{"compound": "lead germanide PbGe3", "space_group": "I-42d", "method": "PET-OMAD-S (machine-learned potential)", "unit cell volume [Å³]": 430.9, "number of atoms in the cell": 16, "volume per atom [Å³]": 26.93}
{"compound": "Mo3ReS5Se3", "space_group": "Pm", "method": "rev-vdW-DF2", "unit cell volume (Z = 1) [Å³]": 225.0}
{"compound": "magnesium ruthenium phosphide MgRu2P2", "space_group": "I4/mmm", "method": "r²SCAN", "unit cell volume (Z = 2) [Å³]": 147.8}
{"compound": "intermetallic CaCdZn2", "space_group": "P2_1/m", "method": "PBEsol", "unit cell volume (Z = 2) [Å³]": 162.5}
{"compound": "potassium ruthenium fluoride K4RuF6", "space_group": "R-3c", "method": "r²SCAN", "unit cell volume (hexagonal axes, Z = 6) [Å³]": 1092}
{"compound": "Ga2In2Se3Te", "space_group": "Fmm2", "method": "PBEsol", "unit cell volume [Å³]": 819.5, "number of formula units Z": 4}
{"compound": "double perovskite AlH6LiNa2", "method": "r²SCAN", "unit cell volume [Å³]": 387.6, "number of atoms in the cell": 40}
{"compound": "calcium gold nitride Ca2AuN", "space_group": "Fm-3m", "method": "PBEsol", "unit cell volume (Z = 4) [Å³]": 296.4}